Simulation summary

ordered Sr0.8Ca0.2H2 (space group #166); r2SCAN; energy above hull: 36 meV/atom; cohesive energy: 2.80 eV/atom; density: 2.77 g/cm³
RbYSe2O6 (space group #62); r2SCAN; energy above hull: 0.0 meV/atom; cohesive energy: 4.63 eV/atom; density: 4.04 g/cm³
PaO5As (space group #15); r2SCAN; energy above hull: 0.0 meV/atom; cohesive energy: 5.94 eV/atom; density: 5.46 g/cm³; formation energy with spin-orbit coupling: -2.608 eV/atom
MoF3 (space group #221); r2SCAN+U; energy above hull: 28 meV/atom; density: 3.66 g/cm³; vs measured: MoF3 (hexagonal, R-3c): density 4.64 g/cm³ (298 K)